DFT results

When MgScIrCu (F-43m, no. 216) is calculated with MACE-MPA-0 (machine-learned potential), the heat of formation is -0.50 eV atom⁻¹.
We ran r²SCAN on ordered Zr1.5Ti1.5Au (Pmm2, no. 25) and found that its calculated E_gap with SO coupling is 0.00 eV.
When C24H26Co (P-1) is calculated with HSE06, the calculated E_gap is 2.61 eV.
When the (11-1) surface plane of ordered CuGaTe0.5Se1.5 (C2, no. 5) (GaSe2 termination above Cu, from the bulk band edges) is calculated with HSE06, the surface EA is 4.27 eV.